Q: What does Boltzmann equation in r²SCAN, with Mg's mass set to 63.5 give for InMg2AgS4 in Pmn2_1 (temperature: 300, mass of: Mg, mass: 63.5)?
A: The coherence fraction κC/(κP + κC) at 300 K from r2SCAN BTE calculations with one element's mass modified is 3.73 %, the relative weight of four-phonon processes in the scattering of heat-conducting phonons at 300 K after changing the mass of one atomic species (r2SCAN Boltzmann transport) is 24.5 %, the phonon mean free path at 50% cumulative lattice thermal conductivity at 300 K (BTE, r2SCAN, one element's mass changed) is 84.8 nm, the κL along a at 300 K (BTE, r2SCAN, one element's mass modified) is 3.11 W/m·K, the r2SCAN lattice thermal conductivity κ_lat in the b direction at 300 K from the Boltzmann transport equation with one element's mass altered is 2.60 W/m·K and the c-axis lattice thermal conductivity at 300 K from the Boltzmann transport equation in r2SCAN with the atomic mass of one element altered is 3.10 W/m·K.

Q: What does r²SCAN+U give for TlCrS2O8 in C2/m?
A: The mean Cr spin magnetic moment including the spin polarization it induces is 3 Bohr magnetons.

Q: What does r2SCAN give for MnMg2B6 in Pbam?
A: The elastic stiffness constant C44 is 110 GPa, the elastic stiffness constant C55 is 124 GPa and the elastic stiffness constant C66 is 211 GPa.

Task: estimate the r²SCAN+U result for Ni2BaCl6 in Pbcn.
Answer: computed direct band gap 3.07 eV